Simulation summary

- BaAg2S2 (I4/mmm): r2SCAN meta-GGA (remark: doubtful: the result may have an error that comes from the set-up or the analysis) mean linear thermal expansivity at 300 K 23.28 ppm/K, c-axis coefficient of thermal expansion (CTE) at 300 K 16.09 ppm/K